DFT results

ScGa₂AlO₆ (scandium gallium aluminum oxide) in R3̄ was studied in MACE-MPA-0 (machine-learned potential), where its cell volume V (hexagonal axes) equals 315.9 Å³ and its number of atoms in the cell equals 30.